First-principles data

[r²SCAN] orthorhombic HfScLaO5 (Pbam): unit-cell volume (Z = 4) = 441.3 Å³
[AM05] LiTiPdIn (F-43m): unit-cell volume = 249.0 Å³, number of atoms in the cell = 16, volume per atom = 15.56 Å³
[PET-OMat-S (machine-learned potential)] rhombohedral ZrMg (R-3m): unit-cell volume (hexagonal axes) = 135.5 Å³, number of formula units Z = 3
[MS2] omega-phase titanium: unit-cell volume = 50.88 Å³, number of atoms in the cell = 3
[r²SCAN] Hf5Zn3 (P4/mmm): unit-cell volume = 152.4 Å³, number of atoms in the cell = 8
[r2SCAN+rVV10] orthorhombic cesium telluride (Pnma): unit-cell volume (Z = 4) = 583.2 Å³, volume per atom = 48.60 Å³
[r2SCAN+rVV10] cubic PbTe2 (Pa-3): unit-cell volume = 453.6 Å³, number of formula units Z = 4, volume per atom = 37.80 Å³
[r²SCAN] cubic lithium hexafluorotantalate (Fm-3m): unit-cell volume (Z = 4) = 474.0 Å³
[revPBE+D3] blue gold (In2Au): unit-cell volume (Z = 4) = 281.3 Å³, volume per atom = 23.44 Å³
[PET-OMAD-S (machine-learned potential)] Sn2GeSi3N8 (Pm): unit-cell volume = 176.7 Å³, number of formula units Z = 1, volume per atom = 12.62 Å³
[r²SCAN] tetragonal In2AgPSe2 (I-4m2): unit-cell volume (Z = 2) = 327.5 Å³
[r²SCAN] monoclinic Pd4AsS7 (P2_1): unit-cell volume = 452.6 Å³, number of atoms in the cell = 24